{"formula": "TiNiAl2", "sg": "Pmn21", "xc": "PET-OMat-S (machine-learned potential)", "volume of the conventional unit cell [Å³]": 114.6, "number of formula units Z": 2}